Simulation summary

r2SCAN+rVV10 predicts that the L12 VRh$_{3}$ (110)/bcc Cs (110) interface has a work of separation of 1.06 J m-2, a smallest cross-interface atomic separation of 3.02 Å and a work function of the film minus that of the substrate of 2.22 eV. r2SCAN+rVV10 predicts that the orthorhombic NiSi (011)/wurtz-stannite Cu$_{2}$HgSiS$_{4}$ (010) interface, lattice match 2 (remark: this method failed a lab check: work of separation) has a work of separation of 1.05 J m-2. r2SCAN+rVV10 predicts that the α-Ta (110)/cubic LaAlO$_{3}$ (110) interface (remark: this method failed a lab check: work of separation) has a work of separation of 2.22 J m-2. r2SCAN+rVV10 gives Pa-3 FeS2(100) on I4/mmm Ca2ZnN2(001) a work of separation of 0.70 J m-2, a smallest cross-interface atomic separation of 3.01 Å and an interfacial dipole of 2.31 eV. r2SCAN+rVV10 predicts that the Ag (001)–TiSi-terminated Mn5Si3-structured Ti$_{5}$Si$_{3}$ (0001) interface has a work of separation of 2.17 J m-2, a metal–substrate work of adhesion W$_{a}$ (not exceeding 2σ_metal) of 2.17 J m-2, a contact angle of 47 degrees and an interfacial distance of 2.16 Å. r2SCAN+rVV10 predicts that the Fe (110)–spinel-structured MgGa$_{2}$O$_{4}$ (001) interface (remark: this method failed a lab check: a work of adhesion's change between two substrates) has a work of separation of 1.25 J m-2, a metal–substrate work of adhesion W$_{a}$ (not exceeding 2σ_metal) of 1.25 J m-2 and a contact angle of 124 degrees. r2SCAN+rVV10 gives the tetragonal Ni$_{3}$P (110)/β-Mo$_{2}$N (001) interface a work of separation of 3.31 J m-2, a smallest cross-interface atomic separation of 1.97 Å and a work function of the film minus that of the substrate of 1.13 eV. r2SCAN+rVV10 predicts that the tetragonal ZrAl$_{3}$ (001)/tetragonal Co$_{2}$B (101) interface has a work of separation of 4.03 J m-2, a smallest cross-interface atomic separation of 2.30 Å and a work function of the film minus that of the substrate of -0.28 eV. r2SCAN+rVV10 gives the orthorhombic LaScO$_{3}$ (100)/cubic BP (110) interface a work of separation of 1.81 J m-2, a smallest cross-interface atomic separation of 1.47 Å and an interfacial dipole of -2.12 eV. r2SCAN+rVV10 predicts that the cubic VN (100)/orthorhombic OsP$_{2}$ (101) interface (remark: this method failed a lab check: work of separation) has a work of separation of 1.81 J m-2. r2SCAN+rVV10 gives the hexagonal BN (0001)/cubic Ge (100) interface, lattice match 2 a work of separation of 0.245 J m-2, a smallest cross-interface atomic separation of 3.28 Å and an interfacial dipole of -0.294 eV. r2SCAN+rVV10 gives the hexagonal InN (10$\bar{1}$0)/CdSb-type ZnAs (001) interface a work of separation of 1.81 J m-2, a smallest cross-interface atomic separation of 1.95 Å and an interfacial dipole of -0.25 eV. r2SCAN+rVV10 gives the trigonal SrMg$_{2}$Bi$_{2}$ (0001)/cubic Xe (111) interface, lattice match 2 a work of separation of 0.137 J m-2, a smallest cross-interface atomic separation of 3.61 Å and an interfacial dipole of 0.305 eV. r2SCAN+rVV10 gives the hexagonal Zr (0001)/cubic V$_{3}$Ge (111) interface a work of separation of 4.03 J m-2, a smallest cross-interface atomic separation of 2.65 Å and a work function of the film minus that of the substrate of 0.137 eV. r2SCAN+rVV10 predicts that the monoclinic Pt$_{3}$Si (110)/monoclinic Ni$_{3}$Sn$_{4}$ (100) interface has a work of separation of 2.96 J m-2, a smallest cross-interface atomic separation of 2.21 Å and a work function of the film minus that of the substrate of 1.07 eV. r2SCAN+rVV10 gives the orthorhombic Pd$_{3}$Te$_{2}$ (010)/tetragonal HgCdTe$_{2}$ (100) [zincblende (110)] interface (remark: this method failed a lab check: work of separation) a work of separation of 0.861 J m-2.